formula & space group & method & threshold energy for direct absorption of 1 per micrometer [eV] & calculated onset energy in excess of the band gap E$_{g}$ [eV] & threshold energy for direct absorption of 10 per micrometer [eV] & direct absorption coefficient at 589 nm [per μm] & ideal solar cell efficiency η (thickness L = 0.5 μm, direct absorption) [%] \\
\hline
PdZnCuF$_{6}$ & P$\bar{3}$1c & r2SCAN shifted to the HSE06 gap & 3.79 & 0.58 & 4.68 & 0.00 & 0.3 \\